Calculations on TaMo₂N₃(101̄0) surface (P3̄1m) (8.6 Å thick) with r2SCAN yield a work function of 3.78 eV.
With r2SCAN, we obtain for Pt₂Sn₃(101̄1) surface (P6₃/mmc) (outermost layer Pt, subsurface Sn) a work function of 4.58 eV.